Computed values

According to DFT-PBEsol, Ga1 Nb1 O4 [F-43m] has an isotropic Poisson ratio (VRH) of 0.412, a longitudinal sound velocity v_l (polycrystalline) of 6.738 km s⁻¹, a transverse wave speed c_T in a polycrystalline solid of 2.612 km s⁻¹ and a Debye temperature (elastic) of 301.7 K.
According to r2SCAN+rVV10 shifted to the HSE06 gap, Au1 K3 Se13 [P2/c] has a refractive index n_b at 589 nm of 2.87, a refractive index at 589 nm at 23° to the c axis of 3.49 and a refractive index n at 27° from [100] (λ = 589 nm) of 3.72.
At the DFT-r2SCAN level, La2 Sn6 Zn3 [Cmcm] shows a minimum Zn–Sn interatomic distance of 2.63 angstrom and a minimum La–Sn interatomic distance of 3.34 angstrom.
At the r2SCAN+rVV10 level, Ca1 Te4 Y2 [P2/m] shows an electron density-of-states effective mass of 0.57 m₀, a CB effective density of states at 300 K of 1.1e+19 cm^-3, a gap to the next-higher conduction band of 1.21 eV, a hole effective mass of 0.55 m₀, a m*_DOS,h of 0.72 m₀ and a hole effective density of states (Nv) at 300 K of 1.5e+19 cm^-3.
At the DFT-r2SCAN level, vysotskite (PdS) shows a square root of the per-axis mean-square displacement (MSD) of Pd at 298 K of 0.077 angstrom and a square root of the per-axis mean-square displacement (MSD) of S at 298 K of 0.076 angstrom.
At the the Bethe-Salpeter equation (on r2SCAN's bands) level, In6 O12 Te1 [R-3] shows a S_1 exciton binding energy (BSE) of 0.178 eV and an energy of the first non-dark singlet exciton relative to the lowest singlet of 0.000 meV.
According to r2SCAN+U+rVV10, Be2 Br6 Co1 [C2/c] has a zz component of the Be electric-field-gradient tensor in its principal axis system of 0.07 ×10²¹ V/m², a η of the EFG at Be of 0.41, a magnitude of e²qQ/h at the Be site of 0.089 MHz, a highest Be NQR frequency of 0.046 MHz, a zz component of the Co electric-field-gradient tensor in its principal axis system of 2.13 ×10²¹ V/m² and a η of the EFG at Co of 0.36.
According to DFT-r2SCAN, Co14 Mn4 V1 [P-1] has an enthalpy of formation of -0.11 eV/atom.
At the r2SCAN+rVV10 level, Ag1 Au1 Ba1 Ge1 S4 [C2] shows a compression modulus of 42 GPa.
According to DFT-r2SCAN, Ag2 Hf1 O6 Te1 [Fm-3m] has a theoretical direct gap E_g^dir of 2.62 eV and a theoretical E_g (with SOC) of 2.19 eV.
At the r2SCAN+rVV10, from the Fermi surface level, Pd1 Se6 Ta2 [C2/m] shows a ⟨ω_p⟩ of 1.58 eV.
According to DFT-r2SCAN, rhombohedral Gd₆UO₁₂ has a zz component of the Gd electric-field-gradient tensor in its principal axis system of -20.8 ×10²¹ V/m², a η of the EFG at Gd of 0.36, a magnitude of e²qQ/h at the Gd site of 639 MHz and a highest Gd NQR frequency of 326 MHz.